{"compound": "RhNb₃P₆O₂₄", "space_group": "R3", "system": "n-type conduction", "method": "HSE06+SOC", "remark": "The electrons are so heavy that they may hop rather than move in bands, which the calculation assumes", "S (900 K, doping 1e+18 cm⁻³) [μV/K]": -796, "S (900 K, doping 1e+19 cm⁻³) [μV/K]": -598, "S (900 K, doping 1e+20 cm⁻³) [μV/K]": -399, "S (900 K, doping 1e+21 cm⁻³) [μV/K]": -199}
{"compound": "SnAu₂K₂S₄", "space_group": "P-1", "system": "holes", "method": "r²SCAN+SOC", "S (900 K, doping 1e+18 cm⁻³) [μV/K]": 676, "S (900 K, doping 1e+19 cm⁻³) [μV/K]": 478, "S (900 K, doping 1e+20 cm⁻³) [μV/K]": 282, "S (900 K, doping 1e+21 cm⁻³) [μV/K]": 100}
{"compound": "Li₂BaMgP₂O₈", "space_group": "P-3", "system": "holes", "method": "r²SCAN+SOC", "S (900 K, doping 1e+18 cm⁻³) [μV/K]": 867, "S (900 K, doping 1e+19 cm⁻³) [μV/K]": 668, "S (900 K, doping 1e+20 cm⁻³) [μV/K]": 470, "S (900 K, doping 1e+21 cm⁻³) [μV/K]": 271}
{"compound": "AlRb₆Sb₃", "space_group": "P2₁/m", "system": "n-type conduction", "method": "r²SCAN+SOC", "remark": "The undoped crystal's own electrons and holes change the coefficient by 10 μV/K or more up to 10¹⁸ per cm³ at 900 K, and the second set's often at heavier doping and lower temperature too. Those values hang on the gap, and on giving electrons and holes the same relaxation time. r2SCAN usually makes a gap too narrow. HSE06 gives these bands a gap of 0.89 eV", "S (900 K, doping 1e+18 cm⁻³) [μV/K]": -436, "S (900 K, doping 1e+19 cm⁻³) [μV/K]": -323, "S (900 K, doping 1e+20 cm⁻³) [μV/K]": -169, "S (900 K, doping 1e+21 cm⁻³) [μV/K]": -53}
{"compound": "monoclinic Sr₂SiO₄", "system": "n-type conduction", "method": "HSE06+SOC", "S (900 K, doping 1e+18 cm⁻³) [μV/K]": -528, "S (900 K, doping 1e+19 cm⁻³) [μV/K]": -331, "S (900 K, doping 1e+20 cm⁻³) [μV/K]": -151}
{"compound": "InAgBaF₆", "space_group": "P312", "system": "holes", "method": "HSE06+SOC", "remark": "The holes are so heavy that they may hop rather than move in bands, which the calculation assumes", "S (900 K, doping 1e+18 cm⁻³) [μV/K]": 870, "S (900 K, doping 1e+19 cm⁻³) [μV/K]": 672, "S (900 K, doping 1e+20 cm⁻³) [μV/K]": 473, "S (900 K, doping 1e+21 cm⁻³) [μV/K]": 272}
{"compound": "Al₂Mg₂Se₅", "space_group": "P-3m1", "system": "holes", "method": "r²SCAN+SOC", "S (900 K, doping 1e+18 cm⁻³) [μV/K]": 670, "S (900 K, doping 1e+19 cm⁻³) [μV/K]": 472, "S (900 K, doping 1e+20 cm⁻³) [μV/K]": 286, "S (900 K, doping 1e+21 cm⁻³) [μV/K]": 143}
{"compound": "chalcopyrite AlCuTe₂", "system": "n-type conduction", "method": "HSE06+SOC", "S (900 K, doping 1e+18 cm⁻³) [μV/K]": -724, "S (900 K, doping 1e+19 cm⁻³) [μV/K]": -526, "S (900 K, doping 1e+20 cm⁻³) [μV/K]": -331, "S (900 K, doping 1e+21 cm⁻³) [μV/K]": -154}
{"compound": "Bi₂TeO₆", "space_group": "P2₁/c", "system": "n-type conduction", "method": "r²SCAN+SOC", "S (900 K, doping 1e+18 cm⁻³) [μV/K]": -784, "S (900 K, doping 1e+19 cm⁻³) [μV/K]": -586, "S (900 K, doping 1e+20 cm⁻³) [μV/K]": -387, "S (900 K, doping 1e+21 cm⁻³) [μV/K]": -187}
{"compound": "Sn₂RuNiTa₂", "space_group": "I-42d", "system": "holes", "method": "HSE06+SOC", "S (900 K, doping 1e+18 cm⁻³) [μV/K]": -64, "S (900 K, doping 1e+19 cm⁻³) [μV/K]": 399, "S (900 K, doping 1e+20 cm⁻³) [μV/K]": 346, "S (900 K, doping 1e+21 cm⁻³) [μV/K]": 193}
{"compound": "BaSb3", "space_group": "C2/m", "system": "electrons", "method": "r²SCAN+SOC", "remark": "The undoped crystal's own electrons and holes change the coefficient by 10 μV/K or more up to 10²⁰ per cm³ at 300 K, up to 10²¹ at 600 K and up to 10²¹ at 900 K, and the second set's often at heavier doping and lower temperature too. Those values, of which some even have their sign reversed, hang on the overlap, and on giving electrons and holes the same relaxation time. r2SCAN can close a real gap. HSE06 gives these bands no gap", "S (900 K, doping 1e+18 cm⁻³) [μV/K]": -12, "S (900 K, doping 1e+19 cm⁻³) [μV/K]": -12, "S (900 K, doping 1e+20 cm⁻³) [μV/K]": -17, "S (900 K, doping 1e+21 cm⁻³) [μV/K]": -55}
{"compound": "SnZn₂S₄", "space_group": "I-42m", "system": "n-type conduction", "method": "HSE06+SOC", "S (900 K, doping 1e+18 cm⁻³) [μV/K]": -488, "S (900 K, doping 1e+19 cm⁻³) [μV/K]": -294, "S (900 K, doping 1e+20 cm⁻³) [μV/K]": -135}
{"compound": "Hg₃Cs₂S₄", "space_group": "Ibam", "system": "holes", "method": "HSE06+SOC", "remark": "The holes are so heavy that they may hop rather than move in bands, which the calculation assumes", "S (900 K, doping 1e+18 cm⁻³) [μV/K]": 848, "S (900 K, doping 1e+19 cm⁻³) [μV/K]": 650, "S (900 K, doping 1e+20 cm⁻³) [μV/K]": 451, "S (900 K, doping 1e+21 cm⁻³) [μV/K]": 255}
{"compound": "BeHgS₂", "space_group": "I-42d", "system": "n-type conduction", "method": "HSE06+SOC", "S (900 K, doping 1e+18 cm⁻³) [μV/K]": -468, "S (900 K, doping 1e+19 cm⁻³) [μV/K]": -274, "S (900 K, doping 1e+20 cm⁻³) [μV/K]": -113}
{"compound": "VO₅As", "space_group": "Pnma", "system": "n-type conduction", "method": "HSE06+SOC", "remark": "The electrons are so heavy that they may hop rather than move in bands, which the calculation assumes", "S (900 K, doping 1e+18 cm⁻³) [μV/K]": -805, "S (900 K, doping 1e+19 cm⁻³) [μV/K]": -607, "S (900 K, doping 1e+20 cm⁻³) [μV/K]": -408, "S (900 K, doping 1e+21 cm⁻³) [μV/K]": -210}
{"compound": "TaS3", "space_group": "P21/m", "system": "electrons", "method": "r²SCAN+SOC", "remark": "The undoped crystal's own electrons and holes change the coefficient by 10 μV/K or more up to 10¹⁹ per cm³ at 300 K, up to 10²⁰ at 600 K and up to 10²⁰ at 900 K, and the second set's often at heavier doping and lower temperature too. Those values hang on the gap, and on giving electrons and holes the same relaxation time. r2SCAN usually makes a gap too narrow. HSE06 gives these bands a gap of 0.49 eV", "S (900 K, doping 1e+18 cm⁻³) [μV/K]": -17, "S (900 K, doping 1e+19 cm⁻³) [μV/K]": -27, "S (900 K, doping 1e+20 cm⁻³) [μV/K]": -94, "S (900 K, doping 1e+21 cm⁻³) [μV/K]": -41}
{"compound": "ordered Ba₁.₅Sr₀.₅Sn", "space_group": "Ibam", "system": "holes", "method": "r²SCAN+SOC", "remark": "The undoped crystal's own electrons and holes change the coefficient by 10 μV/K or more up to 10¹⁸ per cm³ at 300 K, up to 10¹⁹ at 600 K and up to 10²⁰ at 900 K, and the second set's often at heavier doping and lower temperature too. Those values hang on the gap, and on giving electrons and holes the same relaxation time. r2SCAN usually makes a gap too narrow", "S (900 K, doping 1e+20 cm⁻³) [μV/K]": 174, "S (900 K, doping 1e+21 cm⁻³) [μV/K]": 67}
{"compound": "GeSeS", "space_group": "P2₁/c", "system": "holes", "method": "r²SCAN+SOC", "S (900 K, doping 1e+18 cm⁻³) [μV/K]": 789, "S (900 K, doping 1e+19 cm⁻³) [μV/K]": 591, "S (900 K, doping 1e+20 cm⁻³) [μV/K]": 393, "S (900 K, doping 1e+21 cm⁻³) [μV/K]": 200}
{"compound": "SnCs₂As₂", "space_group": "Ibam", "system": "holes", "method": "r²SCAN+SOC", "remark": "The undoped crystal's own electrons and holes change the coefficient by 10 μV/K or more up to 10¹⁸ per cm³ at 900 K, and the second set's often at heavier doping and lower temperature too. Those values hang on the gap, and on giving electrons and holes the same relaxation time. r2SCAN usually makes a gap too narrow. HSE06 gives these bands a gap of 1.68 eV", "S (900 K, doping 1e+18 cm⁻³) [μV/K]": 662, "S (900 K, doping 1e+19 cm⁻³) [μV/K]": 486, "S (900 K, doping 1e+20 cm⁻³) [μV/K]": 293, "S (900 K, doping 1e+21 cm⁻³) [μV/K]": 130}
{"compound": "SrSi₇P₁₀", "space_group": "P1", "system": "holes", "method": "HSE06+SOC", "S (900 K, doping 1e+18 cm⁻³) [μV/K]": 689, "S (900 K, doping 1e+19 cm⁻³) [μV/K]": 500, "S (900 K, doping 1e+20 cm⁻³) [μV/K]": 302, "S (900 K, doping 1e+21 cm⁻³) [μV/K]": 106}
{"compound": "PtCa₂O₄", "space_group": "Cmmm", "system": "holes", "method": "r²SCAN+SOC", "S (900 K, doping 1e+18 cm⁻³) [μV/K]": 771, "S (900 K, doping 1e+19 cm⁻³) [μV/K]": 573, "S (900 K, doping 1e+20 cm⁻³) [μV/K]": 376, "S (900 K, doping 1e+21 cm⁻³) [μV/K]": 184}
{"compound": "Ba5Se4S", "space_group": "Immm", "system": "holes", "method": "r²SCAN+SOC", "S (900 K, doping 1e+18 cm⁻³) [μV/K]": 740, "S (900 K, doping 1e+19 cm⁻³) [μV/K]": 542, "S (900 K, doping 1e+20 cm⁻³) [μV/K]": 347, "S (900 K, doping 1e+21 cm⁻³) [μV/K]": 171}
{"compound": "AgCaSb", "space_group": "Pnma", "system": "n-type conduction", "method": "HSE06+SOC", "S (900 K, doping 1e+18 cm⁻³) [μV/K]": 13, "S (900 K, doping 1e+19 cm⁻³) [μV/K]": -210, "S (900 K, doping 1e+20 cm⁻³) [μV/K]": -248, "S (900 K, doping 1e+21 cm⁻³) [μV/K]": -103}
{"compound": "ZnSr₂N₂", "space_group": "I4/mmm", "system": "n-type conduction", "method": "r²SCAN+SOC", "remark": "The undoped crystal's own electrons and holes change the coefficient by 10 μV/K or more up to 10¹⁸ per cm³ at 900 K, and the second set's often at heavier doping and lower temperature too. Those values hang on the gap, and on giving electrons and holes the same relaxation time. r2SCAN usually makes a gap too narrow. HSE06 gives these bands a gap of 1.64 eV", "S (900 K, doping 1e+18 cm⁻³) [μV/K]": -680, "S (900 K, doping 1e+19 cm⁻³) [μV/K]": -541, "S (900 K, doping 1e+20 cm⁻³) [μV/K]": -353, "S (900 K, doping 1e+21 cm⁻³) [μV/K]": -196}